Computed values

AlAu$_2$BaGe in P4/nmm, No. 129 was studied in r2SCAN, where its ΔE$_f$ equals -0.61 eV/atom. NiKO$_6$I in P312, No. 149 was studied in HSE06+BSE, where its energy of the lowest optically active exciton equals 2.679 eV and its photon energy at which the absorption coefficient reaches 10 μm⁻¹ equals 2.520 eV. Al$_4$GaInSb$_6$ in P3m1, No. 156 was studied in r2SCAN, where its crystal density equals 4.677 g/cm^3, its ⟨d$_{NN}$⟩ equals 2.686 Å, its unit-cell edge length a equals 4.391 Å, its cell length c equals 21.75 Å and its mean radius of the first coordination shell around the antimony site equals 2.694 Å. Within r2SCAN, CeAs$_2$P$_3$ in P2$_1$/m, No. 11 is found to have an electronic DOS at the Fermi energy of 0.041 per eV per atom.